| Compound | Symmetry | Functional | Result |
|---|---|---|---|
| GdFe4B | P6/mmm | DFT-r2SCAN | resistivity × MFP, worst axis 27.2 ×10⁻¹⁶ Ω m²; spin polarization P of the electric current 50 % |
| Mg2PtAg | Pmmm | DFT-r2SCAN | resistivity × MFP, worst axis 11.8 ×10⁻¹⁶ Ω m² |
| Ni6SiTe2 | I4mm | DFT-r2SCAN | resistivity × MFP, worst axis 42.4 ×10⁻¹⁶ Ω m²; spin polarization P of the electric current 14 % |
| SrAu4Ga2Al | R-3m | DFT-r2SCAN | resistivity × MFP, worst axis 49.8 ×10⁻¹⁶ Ω m² |